Ni2Cu2Zn3Sn (I-42d) | HSE | magnetic moment 0.00 μB per formula unit
cubic pyrochlore Ca2Ta2O7 | HSE | magnetic moment 0.00 μB per formula unit
CrMnV2O8 (C2/m) | GGA-PBE (remark: another spin order may be lower) | magnetic moment 7.00 μB per formula unit
Rh2NbAl (Fm-3m) | GGA-PBE | magnetic moment 0.00 μB per formula unit